First-principles data

1. NaNi2CoF8 [Cmmm, #65]: r2SCAN+U magnetic moment per atom 0.00 μB/atom
2. Ca2Ru12P7 [P-6]: r²SCAN electronic density of states at the Fermi level N(E_F) 0.49 per eV per atom